1. Ag$_{3}$RuHf$_{4}$ [P4/mmm]: DFT-PBEsol calculated VBM–CBM gap 0.0 eV
2. KTl2UI6 [R3]: hybrid DFT (HSE06) calculated VBM–CBM gap 3.0 eV